Calculated properties

r²SCAN predicts that orthorhombic BiRhSe3O9 in P2_12_12_1, no. 19 has a ΔHf of -0.9 eV per atom.
r2SCAN+rVV10 predicts that AlH2SICl2 in P21 has a ΔHf of -0.9 eV per atom.